When O6 Sc3 Y1 (space group P2_1/m) is calculated with DFT (r2SCAN), the distance to the convex hull is 42 meV/atom, the atomisation energy per atom is 7.15 eV/atom and the ρ is 4.61 g/cm3.
When Cu1 Sn1 Y2 (space group Amm2) is calculated with DFT (r2SCAN), the DOS at the Fermi level is 0.52 per eV per atom.
When ordered Ba2NBr0.5Cl0.5 (space group R-3m) is calculated with r2SCAN+rVV10, the electron occupation of the 5p subshell per barium atom is 5.9, the Ba 5p-band center vs. VBM (occupied states) is -12.62 eV, the electron occupation of the 2p subshell per nitrogen atom is 4.8, the N 2p-band center vs. VBM (occupied states) is -0.49 eV, the electron occupation of the 4p subshell per bromine atom is 5.7 and the Br 4p-band center vs. VBM (occupied states) is -4.14 eV.
We ran r2SCAN+rVV10 on CsCdInBr6 (space group P312) and found that its distance to the convex hull is 50 meV/atom, its atomisation energy per atom is 2.76 eV/atom and its ρ is 4.05 g/cm3.
We ran r2SCAN+rVV10 on AuSn4Sb5 (space group I4/mmm) and found that its K0 is 65 GPa.
We ran r2SCAN+rVV10 on the (100) surface of CaCo2P2 (space group I4/mmm) (7.6 Å film) and found that its density of states within about 0.2 eV of the Fermi energy is 0.480 states/eV per atom and its maximum site-projected spin moment is 0.000 Bohr magnetons.
When YScO2Te (space group P21/m) is calculated with DFT (r2SCAN), the distance to the convex hull is 4 meV/atom, the atomisation energy per atom is 6.38 eV/atom, the ρ is 5.21 g/cm3 and the ΔEf with SOC is -3.160 eV/atom.
We ran hybrid DFT (HSE06) on As1 Gd1 O3 (space group P6_3/mmc) and found that its average volume per atom is 14.2 Å³ per atom.
We ran r2SCAN + spin-orbit coupling on F6 Mn1 Tl1 (space group P-1) and found that its orbital magnetic moment of manganese with spins along [−0.75 1 −0.66] is -0.031 Bohr magnetons.
When ordered RhZn2Ge0.5Si0.5 (space group P-6m2) is calculated with DFT (r2SCAN), the ⟨q_Bader⟩(Rh) is -1.14 e, the ⟨q_Bader⟩(Zn) is 0.38 e, the ⟨q_Bader⟩(Ge) is 0.20 e and the ⟨q_Bader⟩(Si) is 0.55 e.
We ran PBEsol-1/2 on Ge1 K4 P4 S12 (space group C2/c) (after r2SCAN+rVV10 structural relaxation) and found that its calculated VBM–CBM gap is 2.41 eV. When Ge1 K4 P4 S12 (monoclinic) is measured, the band gap is 3.0 eV (single crystal).
We ran r2SCAN+rVV10 on C14H14ClN3O2 (space group P2_1) and found that its b-axis electron effective mass is 1.7 m_e and its electron effective mass me* along the a direction is 14 m_e.
We ran DFT (r2SCAN) on Ca4 Ir1 (space group I4_1/amd) and found that its DOS at the Fermi level is 0.52 per eV per atom.
When As6 B1 Ga4 In1 (space group P3m1) is calculated with GFN1-xTB (tight binding) (remark: without LO-TO splitting), the highest optical phonon frequency at Γ is 592 cm⁻¹.
When Co1 I1 Na1 O6 (space group P312) is calculated with r2SCAN shifted to the HSE06 gap, the absorption threshold for vertical transitions at α = 1 μm⁻¹ is 2.97 eV, the calculated offset of the absorption onset above the band gap is 0.02 eV, the absorption threshold for vertical transitions at α = 10 μm⁻¹ is 3.42 eV, the linear absorption coefficient (direct transitions, 589 nm) is 0.00 per μm and the ideal solar cell efficiency for a 0.5 μm thick absorber with direct absorption only is 4.7 %.
When the (110) surface of Hg2Cd (space group I4/mmm) (ending in Hg2Cd over Hg2Cd) is calculated with DFT (r2SCAN), the mean in-plane tensile surface stress is 0.5 N/m.